DFT results

Task: estimate the vdW-DF-C09 result for YMnCo (space group Imma, orthorhombic).
Answer: net moment 2.38 μB per formula unit

Q: What does r2SCAN+rVV10 give for CaHg2Se2S (space group Cmc21, orthorhombic)?
A: The net magnetic moment is 0.00 μB/formula unit.

Task: estimate the rev-vdW-DF2 result for PtTe2 (space group P-3m1).
Answer: total magnetic moment per formula unit 0.00 μB

Task: estimate the DFT-r2SCAN result for Fe5CoNi4 (space group Cmmm, orthorhombic) (remark: another spin order may be lower).
Answer: magnetic moment 18.12 μB/formula unit

Q: What does r2SCAN+U give for CuNiF4 (space group Cmmm)?
A: The total spin moment per formula unit is 0.00 μB.

Task: estimate the HSEsol result for V2Cr2GaSe8 (space group Imm2, orthorhombic).
Answer: net moment 9.00 μB/formula unit

Q: What does r2SCAN+D4 give for AlO(OH) (space group P63mc)?
A: The net magnetic moment is 0.00 μB/formula unit.

Q: What does r2SCAN+rVV10 give for Cs2TlFeF6 (space group Fm-3m, cubic)?
A: The total magnetic moment is 0.00 μB/formula unit.

Q: What does DFT-r2SCAN give for KAl2SnBi3 (space group R3m)?
A: The magnetic moment is 0.00 μB per formula unit.

Q: What does DFT-HSE06 give for B2C (space group Cm, monoclinic)?
A: The magnetic moment is 0.00 μB/formula unit.

Task: estimate the DFT-r2SCAN result for NaLiCuOF2 (space group I4/mmm, tetragonal).
Answer: magnetic moment 0.00 μB/formula unit

Q: What does r2SCAN+U give for FeZr2(PO4)3 (space group R-3c) (remark: the magnetic order is undecided)?
A: The magnetic moment per formula unit is 3.00 μB.